Calculated properties

Ir3CuAl4 (space group P4/mmm) by optPBE-vdW → lowest optical phonon at the zone centre (negative if imaginary) 68.32 cm⁻¹
Cs2TiBr5I (space group I4mm) by HSE06 hybrid DFT → calculated band gap 2.34 eV